First-principles data

With r²SCAN, we obtain for KNi2In9 (space group P6/mmm) (remark: metallic, and in good metals electrons carry most of the heat) a B/G of 2.06, a speed of sound (longitudinal) of 3.49 km/s, a shear-wave speed cs of 1.90 km/s, a mean acoustic wave velocity of 2.12 km/s, a T_Debye of 219 K and a minimum lattice thermal conductivity of 0.49 W/mK.
Calculations on Al4In2P3Sb3 (space group P3m1, #156) ((11-20)-plane biaxial strain: -3%) with r²SCAN yield an elastic strain energy of 19.05 meV/atom and an average of the two in-plane principal stresses (tension taken as positive) of -3.856 GPa.